Calculated properties

## FeCoGe₄ (space group Cmmm)
r²SCAN results
interband part of Im ε(ω) at a photon energy of 3 eV: 25
interband part of Im ε(ω) at a photon energy of 5 eV: 12

## wolframite-type MgMoO4 (space group P2/c)
r²SCANh results
static relative permittivity: 14.2
observed: MgMoO4 (C2/m): static permittivity 7.07 (ceramic, microwave frequency)

## double perovskite TiMnLa<sub>2</sub>O<sub>6</sub>
r²SCAN+U results
electron effective mass along the b axis: 2.3 mₑ
c-axis electron effective mass: 4.6 mₑ
conduction-band effective mass along the bc-plane normal: 35 mₑ

## SrIrSn2Ge (space group I4mm)
r²SCAN results
DOS at E<sub>F</sub>: 0.38 per eV per atom

## tetragonal Ru<sub>2</sub>SrP<sub>2</sub> (space group I4/mmm)
r²SCAN results
λ<sub>ep</sub>: 0.29
relative contribution of the three lowest phonon branches to λ: 44 %
SC transition temperature (Tc): 0.00 K
superconducting Tc from anisotropic theory: 0.00 K
Sommerfeld constant γ including the electron-phonon factor (1 + λ): 4.7 mJ/(K² mol of formula units)
total DOS at the Fermi level (both spins): 0.31 per eV per atom

## tetragonal InCuPt<sub>6</sub> (space group P4/mmm)
r²SCAN results
CIELAB lightness L*: 84
a*: 1
colour coordinate b*: 3
CIELAB chroma: 3

## monoclinic CoLiF<sub>4</sub> (space group P2<sub>1</sub>/c)
r²SCAN+U results
magnitude of C<sub>Q</sub>(Co): 151 MHz
Co NQR frequency ν<sub>NQR</sub> (highest line): 32.4 MHz

## Ru2Ge3 (space group P-4c2), (001) surface, ending in half a plane of RuGe2 over Ru, from the bulk band edges
HSE results
surface EA: 3.66 eV

## trigonal Al<sub>3</sub>Pt<sub>2</sub> (space group P-3m1)
r²SCAN results
DOS at E<sub>F</sub>: 0.17 per eV per atom

## orthorhombic ThSe<sub>2</sub> (space group Pnma)
HSE results
computed smallest direct band-gap energy E<sub>g</sub>,dir: 1.23 eV
computed SOC-corrected band gap: 1.03 eV
computed min. direct gap (incl. SOC): 1.03 eV

## YF<sub>3</sub> (111) (β-YF3 type)–Be (0001) interface
r²SCAN+rVV10 results
interfacial spacing d: 1.97 Å

## GaSnSe2 (space group I4/mcm)
r²SCAN+rVV10 results
reflectance at 450 nm: 30 %
reflectance at 550 nm: 32 %
reflectance at 633 nm: 31 %
reflectance at 650 nm: 32 %

## orthorhombic CuAu (space group Pmma)
r²SCAN results
remark: doubtful: two programs disagree under PBEsol
crystallographic density D<sub>x</sub>: 14.90 g/cc
observed: CuAu (tetra-auricupride, P4/mmm): density 15.03 g/cm³

## orthorhombic In<sub>5</sub>Au<sub>6</sub> (space group Cmmm)
r²SCAN results
formation energy from the elements: -0.21 eV atom⁻¹

## NbP (103) on an YOF (0001) substrate
r²SCAN+rVV10 results
shortest distance across the interface: 2.12 Å
interface dipole barrier: 1.26 eV

## tetragonal Sn<sub>2</sub>InAu<sub>4</sub>Sb (space group I4/mmm)
HSE results
computed SOC-corrected band gap: 0.00 eV

## trigonal Zn<sub>2</sub>MgSSe<sub>2</sub> (space group P3m1), on the lattice of MgCd2SSe2
GGA-PBEsol results
frequency of the lowest Γ-point optical mode (negative values denote imaginary frequencies): -71.66 cm-1

## tetragonal Al<sub>2</sub>Pd<sub>2</sub>Y (space group P4/nmm)
r²SCAN results
d<sub>NN</sub>(Pd–Al): 2.44 Å
d<sub>NN</sub>(Y–Pd): 3.24 Å

## trigonal ordered CdS<sub>0.5</sub>Te<sub>0.5</sub> (space group P3m1), neutral Te self-interstitial, 36-atom cell, from the pure elements
PBEsol+D3(BJ) results
remark: doubtful: it includes the strain energy of another functional's geometry
ΔE<sub>f</sub>: 0.79 eV

## monoclinic ordered Mg<sub>0.25</sub>Zn<sub>0.75</sub>S (space group Pm)
r²SCAN results
average second-order on-site IFC of Mg atoms: 125 N/m
average second-order on-site IFC of Zn atoms: 106 N/m
average second-order on-site IFC of S atoms: 148 N/m

## tetragonal BaLi<sub>2</sub>Sb<sub>2</sub> (space group I4/mmm)
r²SCAN+rVV10 results
occupation n_5p per Ba atom: 6.0
VBM-referenced center of mass of the occupied Ba 5p partial DOS: -14.07 eV
occupation n_5s per Sb atom: 1.7
VBM-referenced center of mass of the occupied Sb 5s partial DOS: -9.17 eV
occupation n_5p per Sb atom: 4.4
VBM-referenced center of mass of the occupied Sb 5p partial DOS: -2.32 eV

## tetragonal NbTiAlO<sub>6</sub> (space group P4<sub>2</sub>nm)
r²SCAN results
electron DOS effective mass: 1.7 mₑ
N<sub>c</sub> at 300 K: 5.7e+19 cm⁻³
energy difference between the first and second conduction bands: 0.12 eV
hole effective mass m<sub>p</sub>*: 1.9 mₑ
density of states effective mass of holes: 1.9 mₑ
N<sub>V</sub> (300 K): 6.6e+19 cm⁻³

## NbAl (space group P63/mmc)
MS2 results
volume: 17.3 Å3/atom

## RuO<sub>2</sub> (110) on a ZrAl<sub>3</sub> (001) substrate
r²SCAN+rVV10 results
work of separation: 3.66 J/m²
shortest distance across the interface: 1.77 Å
junction contact potential: 1.24 eV